Computed values

compound; space group; system; theory; magnetic ions' share of the states at the poorer edge of the gap by DMFT, taken as 0 if there is no gap or a wide band sets it [%]
Zr2VN3; Immm; j: 0.2, double counting: fixed, bands: pbesol, kelvin: 600; PBEsol+DMFT at 600 K with J = 0.2 eV and a fixed double counting; 0.00